With r2SCAN meta-GGA, we obtain for paraelectric PbBi2Nb2O9 an E_hull of 29 meV/atom, an E_coh of 5.40 eV/atom, a ρ_calc of 8.38 g/cm^3 and a formation energy with SOC of -2.037 eV/atom.
With r2SCAN+rVV10, we obtain for tetragonal BiOCl an E_hull of 0.0 meV/atom, an E_coh of 3.74 eV/atom, a ρ_calc of 7.76 g/cm^3 and a formation energy with SOC of -1.346 eV/atom. In the lab, BiOCl (P4/nmm) shows a density of 7.72 g/cm³ (tetragonal, 298 K) and a formation enthalpy of -1.268 eV/atom (tetragonal, 298 K).
Calculations on Ba3As2O6 [P-1] with r2SCAN meta-GGA yield an E_hull of 0.0 meV/atom, an E_coh of 5.08 eV/atom and a ρ_calc of 5.26 g/cm^3.
Calculations on Na2CrVSe4 [P2/m] with r2SCAN meta-GGA yield an E_hull of 1 meV/atom, an E_coh of 3.68 eV/atom and a ρ_calc of 4.63 g/cm^3.
With r2SCAN+U, we obtain for Sr6NiRu2O12 [C2/m, no. 12] an E_hull of 0.0 meV/atom and a ρ_calc of 5.65 g/cm^3.
Calculations on HgCrF5 [C2/c, no. 15] with r2SCAN+U yield an E_hull of 32 meV/atom, a ρ_calc of 5.87 g/cm^3 and a formation energy with SOC of -2.396 eV/atom.
With r2SCAN+rVV10, we obtain for NaLiZn2Cl6 [C2/c, no. 15] an E_hull of 14 meV/atom, an E_coh of 3.10 eV/atom and a ρ_calc of 2.77 g/cm^3.
Calculations on Rb2CuAuS2 [C2/m, no. 12] with r2SCAN+rVV10 yield an E_hull of 15 meV/atom, an E_coh of 3.47 eV/atom, a ρ_calc of 4.48 g/cm^3 and a formation energy with SOC of -0.837 eV/atom.
With r2SCAN+rVV10, we obtain for KLiTcCl6 [P-31c, no. 163] an E_hull of 40 meV/atom, an E_coh of 3.49 eV/atom and a ρ_calc of 2.51 g/cm^3.
With r2SCAN+rVV10, we obtain for Ba6Bi2P [P21/c, no. 14] an E_hull of 51 meV/atom, an E_coh of 3.45 eV/atom, a ρ_calc of 5.10 g/cm^3 and a formation energy with SOC of -0.994 eV/atom.
Calculations on NaMgAl(SO4)3 [R3c, no. 161] with r2SCAN meta-GGA yield an E_hull of 8 meV/atom, an E_coh of 4.78 eV/atom and a ρ_calc of 2.75 g/cm^3.
Calculations on C6H3Cl3O [P21/c] with r2SCAN+rVV10 yield an E_hull of 211 meV/atom, an E_coh of 4.86 eV/atom and a ρ_calc of 1.90 g/cm^3.
With r2SCAN meta-GGA, we obtain for NaGaCr2O8 [C2/m] an E_hull of 0.0 meV/atom, an E_coh of 4.73 eV/atom and a ρ_calc of 3.43 g/cm^3.
With r2SCAN+rVV10, we obtain for RbPbVS4 [P21/m, no. 11] an E_hull of 0.0 meV/atom, an E_coh of 4.07 eV/atom, a ρ_calc of 4.11 g/cm^3 and a formation energy with SOC of -1.008 eV/atom.
Calculations on Co2P3O10 [C2/c, no. 15] with r2SCAN+U yield an E_hull of 53 meV/atom and a ρ_calc of 2.71 g/cm^3.
Calculations on Cs2SiSe4 [C2/m, no. 12] with r2SCAN+rVV10 yield an E_hull of 0.0 meV/atom, an E_coh of 3.50 eV/atom and a ρ_calc of 4.14 g/cm^3.
With r2SCAN meta-GGA, we obtain for K2S2O6 [P321, no. 150] an E_hull of 27 meV/atom, an E_coh of 4.24 eV/atom and a ρ_calc of 2.28 g/cm^3. Experiment gives it a density of 2.278 g/cm³ (hexagonal).
Calculations on K3Ca2PaTe6 [C2/m, no. 12] with r2SCAN+rVV10 yield an E_hull of 0.0 meV/atom, an E_coh of 3.91 eV/atom, a ρ_calc of 4.61 g/cm^3 and a formation energy with SOC of -1.495 eV/atom.
With r2SCAN meta-GGA, we obtain for Na3PaS4 [Cmmm, no. 65] an E_hull of 29 meV/atom, an E_coh of 4.35 eV/atom, a ρ_calc of 3.88 g/cm^3 and a formation energy with SOC of -1.679 eV/atom.
With r2SCAN+U, we obtain for Mg3VO4 [P2/c, no. 13] an E_hull of 4 meV/atom and a ρ_calc of 4.11 g/cm^3.
Calculations on NaAgPuBr6 [P-31c, no. 163] with r2SCAN+rVV10 yield an E_hull of 10 meV/atom, an E_coh of 3.25 eV/atom, a ρ_calc of 5.23 g/cm^3 and a formation energy with SOC of -1.379 eV/atom.
Calculations on NaTlCa2O4 [Imma] with r2SCAN meta-GGA yield an E_hull of 28 meV/atom, an E_coh of 4.52 eV/atom, a ρ_calc of 5.72 g/cm^3 and a formation energy with SOC of -2.176 eV/atom.
With r2SCAN+U, we obtain for MnPtO4 [P21/c, no. 14] an E_hull of 6 meV/atom, a ρ_calc of 8.70 g/cm^3 and a formation energy with SOC of -1.289 eV/atom.
With r2SCAN meta-GGA, we obtain for LiSr2RuN4 [P21/m, no. 11] an E_hull of 0.0 meV/atom, an E_coh of 4.42 eV/atom and a ρ_calc of 4.82 g/cm^3.